Computed values

Ga2Ir2MgSr (space group No. 164)
functional: DFT (r2SCAN)
field gradient Vzz (Sr): -3.91 ×10²¹ V/m²
field gradient's asymmetry (Sr): 0.00
quadrupole coupling size (Sr): 28.8 MHz
highest NQR line (Sr): 4.81 MHz
field gradient Vzz (Mg): 1.64 ×10²¹ V/m²
field gradient's asymmetry (Mg): 0.00

BiCdF6Tl (space group No. 163)
functional: DFT (r2SCAN)
field gradient Vzz (Cd): 4.64 ×10²¹ V/m²
field gradient's asymmetry (Cd): 0.00
field gradient Vzz (F): -4.86 ×10²¹ V/m²
field gradient's asymmetry (F): 0.95

MgO6PbPu (space group No. 163)
functional: DFT (r2SCAN)
field gradient Vzz (Pb): -1.18 ×10²¹ V/m²
field gradient's asymmetry (Pb): 0.00
field gradient Vzz (Mg): 0.36 ×10²¹ V/m²
field gradient's asymmetry (Mg): 0.00
quadrupole coupling size (Mg): 1.73 MHz
highest NQR line (Mg): 0.520 MHz

CoGa4La (space group No. 63)
functional: DFT (r2SCAN)
field gradient Vzz (La): 6.90 ×10²¹ V/m²
field gradient's asymmetry (La): 0.81
quadrupole coupling size (La): 34.4 MHz
highest NQR line (La): 6.85 MHz
field gradient Vzz (Co): -1.29 ×10²¹ V/m²
field gradient's asymmetry (Co): 0.68

FSbSrZn (space group No. 129)
functional: DFT (r2SCAN)
field gradient Vzz (Sr): 3.24 ×10²¹ V/m²
field gradient's asymmetry (Sr): 0.00
quadrupole coupling size (Sr): 23.9 MHz
highest NQR line (Sr): 3.98 MHz
field gradient Vzz (Zn): -1.30 ×10²¹ V/m²
field gradient's asymmetry (Zn): 0.00

FH3O4S (space group No. 62)
functional: r2SCAN+rVV10
field gradient Vzz (S): 8.93 ×10²¹ V/m²
field gradient's asymmetry (S): 0.03
quadrupole coupling size (S): 15.0 MHz
highest NQR line (S): 7.49 MHz
field gradient Vzz (F): 24.0 ×10²¹ V/m²
field gradient's asymmetry (F): 0.01

Cu2Ge3Sc2 (space group No. 63)
functional: DFT (r2SCAN)
field gradient Vzz (Cu): -1.40 ×10²¹ V/m²
field gradient's asymmetry (Cu): 0.72
quadrupole coupling size (Cu): 7.46 MHz
highest NQR line (Cu): 4.04 MHz

AgCl6RbTc (space group No. 163)
functional: r2SCAN+rVV10
field gradient Vzz (Rb): -1.83 ×10²¹ V/m²
field gradient's asymmetry (Rb): 0.01
quadrupole coupling size (Rb): 5.90 MHz
highest NQR line (Rb): 2.95 MHz
field gradient Vzz (Ag): 2.51 ×10²¹ V/m²
field gradient's asymmetry (Ag): 0.00

C15H8Cl4N2O (space group No. 2)
functional: r2SCAN+rVV10
field gradient Vzz (O): -13.2 ×10²¹ V/m²
field gradient's asymmetry (O): 0.53
quadrupole coupling size (O): 8.20 MHz
highest NQR line (O): 2.34 MHz

3R-CNb2S2
functional: r2SCAN+rVV10
field gradient Vzz (S): -2.54 ×10²¹ V/m²
field gradient's asymmetry (S): 0.00
quadrupole coupling size (S): 4.26 MHz
highest NQR line (S): 2.13 MHz

Ag2O2Pb (space group No. 15)
functional: DFT (r2SCAN)
field gradient Vzz (Pb): -32.7 ×10²¹ V/m²
field gradient's asymmetry (Pb): 0.59
field gradient Vzz (O): -3.83 ×10²¹ V/m²
field gradient's asymmetry (O): 0.64
quadrupole coupling size (O): 2.37 MHz
highest NQR line (O): 0.666 MHz

ScTe4Y2 (space group No. 12)
functional: r2SCAN+rVV10
field gradient Vzz (Y): -2.60 ×10²¹ V/m²
field gradient's asymmetry (Y): 0.01
field gradient Vzz (Sc): -2.72 ×10²¹ V/m²
field gradient's asymmetry (Sc): 0.52
quadrupole coupling size (Sc): 14.5 MHz
highest NQR line (Sc): 3.01 MHz

Au2Al (space group Pnma)
functional: DFT (r2SCAN)
field gradient Vzz (Al): 1.05 ×10²¹ V/m²
field gradient's asymmetry (Al): 0.01
quadrupole coupling size (Al): 3.71 MHz
highest NQR line (Al): 1.11 MHz

Ca3AlP3 (space group P21/c)
functional: DFT (r2SCAN)
field gradient Vzz (Al): 2.01 ×10²¹ V/m²
field gradient's asymmetry (Al): 0.44
quadrupole coupling size (Al): 7.13 MHz
highest NQR line (Al): 2.07 MHz

C15H15AsMoO3Si (space group No. 2)
functional: r2SCAN+rVV10
field gradient Vzz (As): -22.1 ×10²¹ V/m²
field gradient's asymmetry (As): 0.22
quadrupole coupling size (As): 166 MHz
highest NQR line (As): 83.7 MHz

Hf2PdPt (space group No. 38)
functional: DFT (r2SCAN)
field gradient Vzz (Pd): 11.8 ×10²¹ V/m²
field gradient's asymmetry (Pd): 0.42
quadrupole coupling size (Pd): 188 MHz
highest NQR line (Pd): 54.5 MHz